DFT results

formula & space group & functional & result \\
\hline
BaCr2O4 & P21/m, #11 & r²SCAN+U & volume of the conventional unit cell 188.9 Å³; number of formula units Z 2 \\
CdCN2 (cadmium carbodiimide) & R-3m, #166 & DFT (r2SCAN) & volume of the conventional unit cell (hexagonal axes, 12 atoms) 158.6 Å³ \\